DFT results

## La2Rh3IrGa4 (No. 115)
r2SCAN meta-GGA results
shortest Ir–Ga distance: 2.50 Å
shortest Rh–Ga distance: 2.50 Å
shortest La–Rh distance: 3.23 Å

## Ba3Al (No. 62)
r2SCAN meta-GGA results
N(EF): 0.38 per eV per atom

## zinc-blende indium(III) antimonide (No. 216)
PBEsol, for its lowest face results
γs: 0.44 J/m2
E_vac − E_VBM for this surface: 4.53 eV

## InAl3Sb4 (P-43m), Al 2p3/2 core level
HSE06 hybrid DFT results
binding energy relative to the valence band maximum: 73.02 eV